DFT results

1. potassium lithium hafnium selenide K2Li2HfSe4 [C2/m]: DFT-r2SCAN calculated smallest direct gap 1.408 eV
2. CaCdAsH [P6_3mc]: GAM calculated smallest direct gap 1.183 eV
3. tin zinc selenide SnZnSe2 [Cm]: DFT-PBEsol calculated smallest direct gap 1.407 eV
4. C5H13Cl3N2Zn [P2_1], at 2 GPa: DD-PBE0 calculated smallest direct gap 8.721 eV
5. MoSTe [Pmmn], 2D slab, 1 layer: HSE06+D3 calculated smallest direct gap 1.772 eV
6. Cd5SSe3Te [R3m], +1.2% uniaxial strain along [11-20]: PBE0+SOC calculated smallest direct gap 1.130 eV, energy relative to the unstrained cell 0.610 meV/atom, uniaxial stress, positive in tension 0.557 GPa
7. copper scandium aluminum selenide Cu2ScAlSe4 [I-42m]: DFT-HSE06 calculated smallest direct gap 2.432 eV, hole mass (harmonic mean over directions) 0.822 m_e
8. silver aluminum oxide AgAlO2 [P3m1]: DFT-HSE06 calculated smallest direct gap 3.438 eV
9. delafossite CuInO2: HISS calculated smallest direct gap 3.691 eV
10. ordered Cd0.75Hg0.25S [R3m], +3% biaxial strain in the (11-20) plane, other dimensions held: DFT-HSE06 calculated smallest direct gap 1.275 eV, median energy of the optical transitions 5.978 eV
11. SF6 [Im-3m], at 8 GPa: DD-PBE0 calculated smallest direct gap 14.20 eV
12. yttrium indium iodide YInI4 [C2/m]: rVV10 calculated smallest direct gap 1.067 eV
13. MgZn5S4Se2 [P3m1]: DFT-r2SCAN calculated smallest direct gap 2.196 eV
14. ordered Ga0.5Al0.5O [R-3m], +1.2% uniaxial strain along [1-100]: DFT-HSE06 (remark: doubtful) calculated smallest direct gap 1.036 eV
15. Cs4Au2SbP [Amm2]: DFT-PBEsol calculated smallest direct gap 1.046 eV
16. LuSiO [R-3m], +2.25% shear strain between [11-20] and [1-100]: B3LYP calculated smallest direct gap 2.131 eV, energy relative to the unstrained cell 1.851 meV/atom, shear stress 1.569 GPa
17. LaAuOS [Cmme]: WC calculated smallest direct gap 0.937 eV
18. Ag3NO3Se [R3c], +1.5% uniaxial strain along [1-100], other dimensions held: DFT-HSE06 calculated smallest direct gap 2.005 eV
19. SnC2N2Se2 [P-1]: DFT-HSE06 calculated smallest direct gap 2.943 eV
20. mercury cadmium telluride HgCd2Te3 [Imm2]: DFT-HSE06 calculated smallest direct gap 1.039 eV
21. ordered Sn0.125Si0.875 [I-42m], on the lattice of GeSi7: LDA+SOC calculated smallest direct gap 0.383 eV
22. Ca2CdO2I2 [C2/m]: DFT-HSE06 calculated smallest direct gap 4.043 eV, median energy of the optical transitions 7.423 eV
23. Te4Sb3AsCl4 [Cm]: rVV10 calculated smallest direct gap 0.683 eV
24. Ga2AlB2N5 [R3m], at 6 GPa: sX-LDA calculated smallest direct gap 4.399 eV